When Al₂NbNi (I4̄m2, #119) ((001) plane strained biaxially by -1.5%) is calculated with DFT-PBE, the lowest Γ-point phonon frequency excluding acoustic modes (imaginary reported as negative) is 133.0 cm-1.

When CaLaAl2 (Amm2) is calculated with DFT (r2SCAN), the formation energy from the elements is -0.35 eV/atom.

We ran DFT-PBEsol on Ni2Zn3 (P4/m) and found that its minimum eigenvalue of the electron-phonon resistivity tensor ρe-ph at 300 K is 4.72 μΩ·cm, its resistivity anisotropy ρ_max/ρ_min is 2.36, its Ziman resistivity ρe-ph at T = 77 K is 1.20 μΩ·cm, its temperature coefficient of the phonon-limited resistivity at 300 K is 0.361 % per K, its Drude transport lifetime τtr at T = 300 K is 18.7 fs and its Drude plasma frequency ωp from PBEsol is 5.84 eV.

We ran r2SCAN with spin-orbit coupling on Cu₄I₂S (C2, #5) and found that its CBM Rashba splitting parameter calculated with r²SCAN is 0.21 eV Å, its fraction of the CBM spin texture along a single axis (r2SCAN) is 70 %, its overall proportion of CBM spin polarization along one axis from r2SCAN is 70 % and its ΔE_valley (VBM, r2SCAN) is 0.000 meV.

When AlBN₂ (P3m1, #156) (-1.5% axial strain in the [11̄00] direction) is calculated with DFT-PBEsol, the calculated minimum direct energy gap is 4.994 eV.

We ran PBE+D3(BJ) on BiSbSTe2 (R3m) and found that its formation energy from the elements is -0.23 eV/atom.

When BiF₆Si (R32, #155) is calculated with r2SCAN+rVV10, the calculated energy band gap is 2.56 eV.

When CdTe, doped with 10^17.8 cm⁻³ As, grown at 1000 °C with anion share 0.2 is calculated with VASP (PBEsol) (remark: in holes, at the solubility limit), the log₁₀(doping limit/cm⁻³) is 19.98.